DFT results

| Formula | Space group | Functional | Unit cell volume [Å³] | Number of atoms in the cell |
|---|---|---|---|---|
| CuTi2Sb3 | P-4m2 | SCAN+rVV10 | 115.3 | 6 |